DFT results

r²SCAN+rVV10 run on ordered Ca3Sb0.5As1.5 in Cmc21, #36 (remark: has imaginary modes; without LO-TO splitting) finished: highest zone-center phonon frequency = 257 cm⁻¹
r²SCAN run on TiWN3 in R3m, #160 finished: volume = 9.9 Å³ per atom
r²SCAN run on KLaPdO3 in C2/m, #12 finished: hole mass (along b) = 1.2 m_e, hole mass (along c) = 12 m_e
r²SCAN run on Y2CrAlC in P4/mmm, #123 finished: states at the Fermi level = 0.34 per eV per atom
r²SCAN run on Y8Ag2Zn in C2/m, #12 finished: elastic constant (C44) = 33.5 GPa, elastic constant (C55) = 14.9 GPa, elastic constant (C66) = 30.2 GPa, elastic constant (C15) = 0.2 GPa, elastic constant (C25) = -1.3 GPa, elastic constant (C35) = -0.9 GPa
r²SCAN run on Ag2HgGeS4 in Pc, #7, Ag–Hg antisite pair, charge: 0 finished: energy to exchange two nearby atoms = 0.18 eV
r²SCAN run on LaRhPdSn in P-3m1, #164 finished: absorption of a small sphere in water (400 to 700 nm) = 22 μm²/μm³, absorption of a small sphere in water (700 to 1350 nm) = 7.4 μm²/μm³
HSE run on K2NiF4-type Ca2SiO4 finished: electronic permittivity = 3.36, refractive index = 1.83, birefringence = 0.001, reflectance below the gap = 0.087, electronic polarisability = 7.79 Å³ per formula unit [lab value: Ca2SiO4 (larnite): refractive index 1.715 (at 589 nm, single tabulated value); Ca2SiO4 (β, P21/c): size of the birefringence 0.016]
r²SCAN+rVV10 run on NpSe2I2 in C2/m, #12 finished: electron mass (at 11° from [101]) = 8.7 m_e, electron mass (along b) = 12 m_e, electron mass (at 11° from [10−1]) = 18 m_e
r²SCAN+rVV10 run on non-crystalline antimony-phosphorus-tellurium-selenium (42 at.% Sb, 10 at.% P, 30 at.% Te and 18 at.% Se) (remark: a learned potential made the glass) finished: density = 5.526 g/cm³, Young's modulus = 21.567 GPa, mean coordination = 2.668, mean bond length = 2.752 Å, formation energy = -0.017 eV/atom
r²SCAN run on Ba3WO5Cl2 in Cmcm finished: elastic constant (C44) = 6.1 GPa, elastic constant (C55) = 19.8 GPa, elastic constant (C66) = 16.1 GPa
r²SCAN+rVV10 run on hexagonal MoS2 (0001) covered by cubic HfN (100), lattice match 2 (remark: this method failed a lab check: work of separation) finished: work of separation = 1.20 J/m²
TPSS run on TiNbTe in P4/nmm, #129 finished: density of states within about 0.2 eV of the Fermi level = 0.819 states/eV per atom
r²SCAN+rVV10 run on Y2InS in R-3m finished: colour CIELAB (L*) = 80, colour CIELAB (a*) = -4, colour CIELAB (b*) = 14, colour CIELAB (C*) = 15
r²SCAN run on Ho2Ge2O7 pyrogermanate (remark: without LO-TO splitting) finished: highest zone-center phonon frequency = 892 cm⁻¹
r²SCAN+U run on Gd3CuO6 in P-1, #2, temperature: 300 (remark: without scattering by spins) finished: lattice thermal conductivity in its best direction at 300 K by the Boltzmann equation in r2SCAN+U = 3.87 W/(m K), mean lattice thermal conductivity with one isotope of each element at 300 K by the Boltzmann equation in r2SCAN+U = 3.47 W/(m K), lattice thermal conductivity along a at 300 K by the Boltzmann equation in r2SCAN+U = 3.83 W/(m K), lattice thermal conductivity along b at 300 K by the Boltzmann equation in r2SCAN+U = 3.48 W/(m K), lattice thermal conductivity along c at 300 K by the Boltzmann equation in r2SCAN+U = 3.18 W/(m K)
r²SCAN run on Hf3Ge2 in P4/mbm, #127, Ge(3d) photoemission peak, reference: germanium, in space group 227 finished: binding energy from the Fermi level = 28.28 eV, binding energy shift = -1.08 eV, initial state part of the shift = -0.83 eV, screening part of the shift = -0.25 eV
r²SCAN+rVV10 run on RbCeSeS in R3m, #160 finished: energy above hull = 4 meV/atom, cohesive energy = 4.81 eV/atom, density = 4.48 g/cm³
r²SCAN+rVV10 shifted to the HSE06 gap run on LiTeO2Cl in P21/m finished: onset of direct absorption at 1 per μm = 4.24 eV, calculated onset above band gap = 0.37 eV, onset of direct absorption at 10 per μm = 4.35 eV, direct absorption at 589 nm = 0.00 per μm, efficiency of an ideal solar cell 0.5 μm thick by direct absorption = 0.0 %
r²SCAN run on Ti4CrC5 in R-3m (remark: metallic, and in good metals electrons carry most of the heat) finished: bulk over shear modulus = 1.44, longitudinal sound speed = 9.92 km/s, transverse sound speed = 5.96 km/s, mean sound speed = 6.59 km/s, Debye temperature = 915 K, minimum lattice thermal conductivity = 2.6 W/(m K)
r²SCAN with HSE06 band edges run on K4Na2Si6O15 in C2/c, #15, fluorine-for-oxygen substitution (FO), 8f site at (0.14, 0.11, 0.62), most favorable growth conditions for the defect finished: formation energy with Fermi level at valence band top (charge +1) = -3.34 eV, formation energy with Fermi level at valence band top (charge 0) = 1.97 eV, formation energy with Fermi level at valence band top (charge -1) = 6.64 eV
r²SCAN run on AgSn2(PO4)3 in R-3, #148 finished: electron mass (in the ab plane) = 0.51 m_e, electron mass (along c) = 0.45 m_e
r²SCAN run on Co6Ag in C2/m, #12 finished: volume = 11.8 Å³ per atom
r²SCAN run on Mg2HfVN4 in I-4m2, #119 finished: density = 6.75 g/cm³, energy above competing phases = 99 meV/atom, cohesive energy = 5.55 eV/atom